Crystal, Symmetry, Theory, Result
Zr-Co-Rh compound Zr2CoRh, No. 26, r2SCAN, mean Bader charge on zirconium atoms 1.47 e; mean Bader charge on cobalt atoms -1.27 e; mean Bader charge on rhodium atoms -1.67 e
YScNi2Si4 (yttrium scandium nickel silicide), No. 38, r2SCAN, atomic volume 15.5 Å³ per atom
Sc2Ge5 (scandium germanide), No. 59, r2SCAN, density of states at the Fermi level 0.36 per eV per atom
GaIn6P2As5, No. 160, r2SCAN, lowest zone-center optical phonon frequency (negative if imaginary) 27.42 cm^-1